Simulation summary

crystal, space group, functional, conventional cell volume [Å³], number of atoms in the cell
MgNi(TeO3)2, C2/c, r2SCAN+U, 496.8, 40